Simulation summary

V2Fe in P-3m1 (in the unit cell of V2Ru) was studied in HSE, where its lowest optical phonon at the zone centre (negative if imaginary) equals 211.1 cm⁻¹.
ordered In0.25Ga0.5Al0.25Sb0.5As0.5 in Cm ([001] axis strained by -3%, remaining dimensions unchanged) was studied in SevenNet-0 (machine-learned potential), where its lowest optical phonon at the zone centre (negative if imaginary) equals 49.85 cm⁻¹.
Within PET-OMat-S (machine-learned potential), MgSc2GeO6 in R-3 is found to have a lowest optical phonon at the zone centre (negative if imaginary) of 222.9 cm⁻¹, a mean lattice thermal conductivity at 300 K of 8.851 W/(m K), a lattice thermal conductivity across the c axis at 300 K of 9.447 W/(m K), a lattice thermal conductivity along the c axis at 300 K of 7.660 W/(m K) and a mean lattice thermal conductivity at 300 K with a single isotope of each element of 8.916 W/(m K).
Within PET-OMat-S (machine-learned potential), CaNa2SiSTe3 in Cm is found to have a lowest optical phonon at the zone centre (negative if imaginary) of 45.74 cm⁻¹.
ordered ZrHf0.75Ti0.25Ge in I-42m (in the unit cell of Zr4TiNb3Ge4) was studied in PET-MAD-S 1.6 (machine-learned potential), where its lowest optical phonon at the zone centre (negative if imaginary) equals 73.44 cm⁻¹.
Ti2ZrVGe2 in P-4m2 (-1.5% biaxial strain in (001), no Poisson relaxation) was studied in HSE, where its lowest optical phonon at the zone centre (negative if imaginary) equals 119.3 cm⁻¹.
Within r²SCAN, ordered In0.25Ga0.25Al0.5Sb in Pmm2 is found to have a lowest optical phonon at the zone centre (negative if imaginary) of 46.99 cm⁻¹, a mean lattice thermal conductivity at 300 K of 19.87 W/(m K) and a mean lattice thermal conductivity at 300 K with a single isotope of each element of 20.09 W/(m K).
Within GGA-PBEsol, TlPbGaBr6 in P3 is found to have a lowest optical phonon at the zone centre (negative if imaginary) of 26.05 cm⁻¹, a mean electronic relative permittivity of 4.822 and a long-wavelength refractive index (mean over directions) of 2.196.
Within HSE, Fr5CuO2Te in P4/mmm (-3% (110) biaxial strain) is found to have a lowest optical phonon at the zone centre (negative if imaginary) of 24.72 cm⁻¹.
Within vdW-DF3-opt1, SrGe2Bi in P4/mmm is found to have a lowest optical phonon at the zone centre (negative if imaginary) of -83.70 cm⁻¹.
B2 CoAl in Pm-3m (+4.5% shear strain between [001] and [110]) was studied in MEAM (force field), where its lowest optical phonon at the zone centre (negative if imaginary) equals 263.3 cm⁻¹.
ordered ZrS0.5Se0.5Te in P3m1 was studied in DFT-LDA, where its lowest optical phonon at the zone centre (negative if imaginary) equals 27.73 cm⁻¹.
Within HSE, YZn2Ge in P4/mmm (+2.4% biaxial strain in (001), no Poisson relaxation) is found to have a lowest optical phonon at the zone centre (negative if imaginary) of 48.20 cm⁻¹.
Within GGA-PBEsol, iridium pernitride in P21/c (+1.2% uniaxial deformation along [010]) is found to have a lowest optical phonon at the zone centre (negative if imaginary) of 174.9 cm⁻¹.
NbMnRuIr in F-43m was studied in HSE12s, where its lowest optical phonon at the zone centre (negative if imaginary) equals 188.3 cm⁻¹.
Within GGA-PBEsol, Cd2Y6Ga3Si in I4mm is found to have a lowest optical phonon at the zone centre (negative if imaginary) of 57.60 cm⁻¹.
Within MACE-MPA-0 (machine-learned potential), TaFeIr2 in I-4m2 (remark: not the ground state) is found to have a lowest optical phonon at the zone centre (negative if imaginary) of 95.75 cm⁻¹.
Within r²SCAN, LaAlSeS in Pm (+0.8% biaxial strain in the (001) plane) is found to have a lowest optical phonon at the zone centre (negative if imaginary) of 119.8 cm⁻¹.
SrIrAl4Si2 in P4/mmm was studied in HSE, where its lowest optical phonon at the zone centre (negative if imaginary) equals 92.54 cm⁻¹.
ordered Mg0.25Cd0.75S in P-43m was studied in r²SCAN, where its lowest optical phonon at the zone centre (negative if imaginary) equals 54.78 cm⁻¹.
Within MACE-MPA-0 (machine-learned potential), PdP2O6 in Pmna ([100] axis strained by +3%, remaining dimensions unchanged) is found to have a lowest optical phonon at the zone centre (negative if imaginary) of 54.21 cm⁻¹.
Al7P2AsSb4 in R3m was studied in PET-MAD-S 1.6 (machine-learned potential), where its lowest optical phonon at the zone centre (negative if imaginary) equals 33.25 cm⁻¹.
ZrNbAlC in P-6m2 was studied in SevenNet-0 (machine-learned potential), where its lowest optical phonon at the zone centre (negative if imaginary) equals 52.10 cm⁻¹.
Ba2ReH7 in Cm (+1.6% biaxial strain in (001), no Poisson relaxation) was studied in GGA-PBEsol, where its lowest optical phonon at the zone centre (negative if imaginary) equals -35.53 cm⁻¹, its mean electronic relative permittivity equals 4.657 and its long-wavelength refractive index (mean over directions) equals 2.158.
silver aluminate in P63/mmc (+3% uniaxial deformation along [0001]) was studied in GGA-PBEsol, where its lowest optical phonon at the zone centre (negative if imaginary) equals 59.89 cm⁻¹, its mean electronic relative permittivity equals 6.125, its long-wavelength refractive index (mean over directions) equals 2.475 and its birefringence (extraordinary less ordinary index) equals -0.058.
Rb4PI in R-3m was studied in PET-OMat-S (machine-learned potential), where its lowest optical phonon at the zone centre (negative if imaginary) equals 37.82 cm⁻¹.
Within r2SCAN+D3(BJ)-ATM, SrGa4O7 in C2/c is found to have a lowest optical phonon at the zone centre (negative if imaginary) of 73.35 cm⁻¹, a mean electronic relative permittivity of 3.112 and a long-wavelength refractive index (mean over directions) of 1.764.
Mo2SSeTe2 in P3m1 was studied in r2SCAN+D3(BJ), where its lowest optical phonon at the zone centre (negative if imaginary) equals 26.97 cm⁻¹.
MgLu2GeO6 in R-3 was studied in PET-OMat-S (machine-learned potential), where its lowest optical phonon at the zone centre (negative if imaginary) equals 108.5 cm⁻¹, its mean lattice thermal conductivity at 300 K equals 4.128 W/(m K), its lattice thermal conductivity across the c axis at 300 K equals 4.716 W/(m K), its lattice thermal conductivity along the c axis at 300 K equals 2.951 W/(m K) and its mean lattice thermal conductivity at 300 K with a single isotope of each element equals 4.143 W/(m K).
Within r²SCAN, TaNi5 in F-43m is found to have a lowest optical phonon at the zone centre (negative if imaginary) of 105.4 cm⁻¹.
Ta3Te4 in P63/m was studied in PET-MAD-S 1.6 (machine-learned potential), where its lowest optical phonon at the zone centre (negative if imaginary) equals 48.57 cm⁻¹.
red lead in Pbam (+1.5% biaxial strain in (100), no Poisson relaxation) was studied in GGA-PBEsol, where its lowest optical phonon at the zone centre (negative if imaginary) equals 29.56 cm⁻¹, its mean electronic relative permittivity equals 6.743 and its long-wavelength refractive index (mean over directions) equals 2.597. In the lab, unstrained Pb3O4 (minium, P42/mbc) shows a refractive index of 2.4 (at 589 nm).